Simulation summary

Compound, Symmetry, Functional, Result
Mg2ZrTiO6, R3, r2SCAN, unit-cell volume (hexagonal axes) 649.2 Å³; number of atoms in the cell 60
Th6PdSi2, I4/mcm, r2SCAN, unit-cell volume (Z = 4) 963.4 Å³; volume per atom 26.76 Å³
Y3GaS6, Cmc21, HSE06, unit-cell volume (40 atoms) 910.3 Å³; volume per atom 22.76 Å³
Al2Ga2GeAs2Se, C2, optB88-vdW, unit-cell volume 390.1 Å³; number of atoms in the cell 16
SrCaPtAu, F-43m, HSE06, unit-cell volume (Z = 4) 394.2 Å³; volume per atom 24.64 Å³
MoSTe, P-3m1, PBE+D3(BJ), unit-cell volume 122.8 Å³; number of formula units Z 2; volume per atom 20.47 Å³
Pb2SiC, R3m, r2SCAN+SOC, "unit-cell volume (hexagonal axes, 24 atoms) 528.5 Å³"
TlSrIn2Br5, Cmc2_1, r2SCAN+rVV10, unit-cell volume (Z = 4) 1342 Å³
BaPdIn5, P4/mmm, r2SCAN, unit-cell volume 186.0 Å³; number of formula units Z 1; volume per atom 26.57 Å³
Au2HgSiS2Se2, Fmm2, LDA, unit-cell volume 718.7 Å³; number of formula units Z 4
HfV3N4, R-3m, PET-MAD-S 1.6 (machine-learned potential), "unit-cell volume (hexagonal axes, Z = 3) 226.0 Å³"
Cd3Hg3SSe5, P3m1, PBEsol, unit-cell volume 336.7 Å³; number of atoms in the cell 12
Y2O2Se (yttrium oxyselenide), P6_3/mmc, r2SCAN, unit-cell volume 173.5 Å³; number of formula units Z 2
Cu4TiS4, I-42m, MACE-MPA-0 (machine-learned potential), unit-cell volume 315.9 Å³; number of atoms in the cell 18
Ag2AuSn, F-43m, LAK, unit-cell volume 336.1 Å³; number of atoms in the cell 16
KBaP, F-43m, r2SCAN, unit-cell volume 445.8 Å³; number of atoms in the cell 12; volume per atom 37.15 Å³
V2CoH6, Immm, r2SCAN, unit-cell volume 113.0 Å³; number of formula units Z 2; volume per atom 6.280 Å³
LaHg2Tl, Fm-3m, PET-MAD-S 1.6 (machine-learned potential), unit-cell volume (16 atoms) 417.4 Å³
In4N3As, Cm, PET-OMAD-S (machine-learned potential), unit-cell volume 292.1 Å³; number of atoms in the cell 16
Al6AsP3Sb2, P1, r2SCAN, unit-cell volume 283.0 Å³; number of atoms in the cell 12
ScVMo2C4, P-3m1, r2SCAN, unit-cell volume (Z = 1) 82.40 Å³; volume per atom 10.30 Å³
Zr6Ir7Al16, Fm-3m, r2SCAN, unit-cell volume 1855 Å³; number of formula units Z 4
K2Cu9S6, Pm, r2SCAN, unit-cell volume (Z = 1) 288.5 Å³
CsPH2, Imm2, r2SCAN, unit-cell volume (Z = 2) 215.0 Å³
Y2Pt3PdAl2, P3m1, PET-OMAD-S (machine-learned potential), unit-cell volume (Z = 1) 146.0 Å³
MoNiGe2, P4mm, r2SCAN, unit-cell volume 61.64 Å³; number of formula units Z 1
Mg4Ag3In, P4/mmm, HSE06, unit-cell volume (Z = 1) 155.6 Å³
SnPtS2Se2, P2/m, LDA+SOC, unit-cell volume 125.3 Å³; number of atoms in the cell 6
In4GaBi5, R3m, PBE, "unit-cell volume (hexagonal axes, 30 atoms) 1167 Å³"
MoBr3 (molybdenum(III) bromide), Pm-3m, r2SCAN+U, unit-cell volume (Z = 1) 143.4 Å³
RuV2O6, P2_1/c, r2SCAN+U+rVV10, unit-cell volume 181.3 Å³; number of atoms in the cell 18; volume per atom 10.07 Å³
Ba2N (dibarium nitride), R-3m, PET-OMAD-S (machine-learned potential), "unit-cell volume (hexagonal axes, 9 atoms) 315.5 Å³"